PET-OMAD-S (machine-learned potential) gives monoclinic NiCu$_2$Al (P2/m) a lowest optical-branch frequency at the BZ center (negative for an imaginary mode) of 99.12 cm-1, an average linear thermal expansion coefficient at 300 K of 13.16 ×10⁻⁶ K⁻¹, a Grüneisen γ(300 K) of 1.812, a constant-pressure heat capacity at 300 K of 93.56 J/(mol K) and an entropy at 298.15 K of 115.88 J/(mol K). PET-OMAD-S (machine-learned potential) gives L21 TiCu$_2$In a lowest optical-branch frequency at the BZ center (negative for an imaginary mode) of 135.5 cm-1, an average linear thermal expansion coefficient at 300 K of 15.07 ×10⁻⁶ K⁻¹, a Grüneisen γ(300 K) of 2.094, a constant-pressure heat capacity at 300 K of 97.72 J/(mol K) and an entropy at 298.15 K of 143.20 J/(mol K). PET-OMAD-S (machine-learned potential) gives hexagonal CdPt (P-6m2) a lowest optical-branch frequency at the BZ center (negative for an imaginary mode) of 86.09 cm-1, an average linear thermal expansion coefficient at 300 K of 12.46 ×10⁻⁶ K⁻¹, an in-plane (⊥ c) coefficient of linear thermal expansion at 300 K of 11.39 ×10⁻⁶ K⁻¹, a c-axis coefficient of thermal expansion (CTE) at 300 K of 14.61 ×10⁻⁶ K⁻¹, a Grüneisen γ(300 K) of 2.375 and a constant-pressure heat capacity at 300 K of 49.86 J/(mol K). PET-OMAD-S (machine-learned potential) gives rhombohedral AlScIn$_2$N$_4$ (R-3m) a lowest optical-branch frequency at the BZ center (negative for an imaginary mode) of 95.33 cm-1, an average linear thermal expansion coefficient at 300 K of 10.00 ×10⁻⁶ K⁻¹, an in-plane (⊥ c) coefficient of linear thermal expansion at 300 K of 10.13 ×10⁻⁶ K⁻¹, a c-axis coefficient of thermal expansion (CTE) at 300 K of 9.732 ×10⁻⁶ K⁻¹, a Grüneisen γ(300 K) of 2.028 and a constant-pressure heat capacity at 300 K of 161.68 J/(mol K).